Ca3In2Ge4 (C2/m) was studied in DFT-r2SCAN, where its electrons per atom (filled shells, In 5s) equals 1.1, its band centre from the Fermi level (filled shells, In 5s) equals -6.33 eV, its electrons per atom (filled shells, In 5p) equals 2.1, its band centre from the Fermi level (filled shells, In 5p) equals -4.18 eV, its electrons per atom (filled shells, Ge 4s) equals 1.5 and its band centre from the Fermi level (filled shells, Ge 4s) equals -8.50 eV.
Within DFT-PBEsol, tetragonal B₂NP (P-4m2, no. 115) (at 2 GPa) is found to have a volume of 8.5 Å³/atom.
Within DFT-r2SCAN, monoclinic Sr₂Pd₆GaGe (C2/m, no. 12) is found to have a unscreened plasma energy of free electrons of 3.47 eV, a least unscreened plasma energy over polarisations of 3.17 eV, a lowest plasmon of 9.63 eV, a sunlight absorbed by an opaque piece of 45 %, a daylight through a 10 nm film of 27 % and a width of hyperbolic range of 0.00 eV.
cubic Ce₆Mg₂₃Sb (Fm-3m, no. 225) was studied in DFT-r2SCAN, where its states at the Fermi level equals 0.71 per eV per atom.
Within DFT-r2SCAN, orthorhombic SmFeB₄ (Pbam, no. 55) is found to have a mean field temperature without 4f moments of 1090 K, a Curie Weiss temperature without 4f moments of 1090 K and a magnon bandwidth of 717 meV.
rhombohedral RaGa₂As₂O₇ (R32, no. 155) was studied in DFT-r2SCAN, where its field gradient Vzz (Ra) equals -0.72 ×10²¹ V/m², its field gradient's asymmetry (Ra) equals 0.00, its field gradient Vzz (Ga) equals -4.22 ×10²¹ V/m², its field gradient's asymmetry (Ga) equals 0.00, its quadrupole coupling size (Ga) equals 17.5 MHz and its highest NQR line (Ga) equals 8.73 MHz.
Within r2SCAN with spin–orbit coupling, electrons in the conduction band of tetragonal NbO(AsO₄) (P4/n, no. 85) is found to have a highest power factor over relaxation time (300 K) of 6.8 ×10¹⁰ W/(m K² s), a highest power factor over relaxation time (600 K) of 17 ×10¹⁰ W/(m K² s) and a highest power factor over relaxation time (900 K) of 22 ×10¹⁰ W/(m K² s).
Within DFT-r2SCAN, Ba2PtAu3 (Pmm2) is found to have a bulk modulus of 57 GPa.
CaGe2 on 6H-SiC(000-1) was studied in DFT-r2SCAN, where its interface energy equals 1.47 J/m².
Within r2SCAN with HSE06 band edges, a K atom occupying a Ba lattice site (K_Ba) in monoclinic Ba₂LaBiO₆ (C2/m, no. 12) (in the growth that favours it most) (remark: further charges may be stable) is found to have a formation energy with Fermi level at valence band top (charge -1) of 2.25 eV.
trigonal Ta₂Fe (P-3m1, no. 164) (at 2.5 GPa) was studied in DFT-PBEsol, where its lowest optical phonon at the zone centre (negative if imaginary) equals 129.9 cm⁻¹.
Antisite Se on the Ga sublattice (Se_Ga) in tetragonal Ga₂GeSe (I-42d, no. 122) was studied in r2SCAN with HSE06 band edges, where its transition level above valence band (+1/0) equals 0.18 eV, its transition level below conduction band (+1/0) equals 1.02 eV, its transition level above valence band (0/-1) equals 0.52 eV and its transition level below conduction band (0/-1) equals 0.67 eV.
rhombohedral Cs₃Tl₃VI₈ (R-3m, no. 166) was studied in r2SCAN+U+rVV10, where its field gradient Vzz (Cs) equals 5.63 ×10²¹ V/m², its field gradient's asymmetry (Cs) equals 0.52, its quadrupole coupling size (Cs) equals 0.467 MHz, its highest NQR line (Cs) equals 0.097 MHz, its field gradient Vzz (Tl) equals -6.85 ×10²¹ V/m² and its field gradient's asymmetry (Tl) equals 0.76.
Within r2SCAN+rVV10, Ia-3d Y3Al5O12(110) on Fm-3m PbS(110) is found to have a shortest distance across of 2.18 Å.
Within r2SCAN with HSE06 band edges, a Nd atom occupying a Ti lattice site (Nd_Ti) in monoclinic TiSi₂O₆ (C2/c, no. 15) (remark: further charges may be stable) is found to have a unpaired electrons outside 4f shells (charge 0) of 1 and a unpaired electrons outside 4f shells (charge -1) of 0.00.
An Au atom occupying a Ga site (Au_Ga) in non-crystalline O-Ga (40 at.% Ga, balance O) (mean over sites) was studied in DFT-HSE06 (remark: this method failed its lab check; a learned potential made the glass; only 1 of 6 sites gave a value), where its effective correlation energy U (charge 0) equals 1.73 eV.